Calculated properties

r²SCAN gives α-Ir<sub>2</sub>PrSi<sub>2</sub> (remark: 4f levels left out) a calculated band gap of 0.00 eV.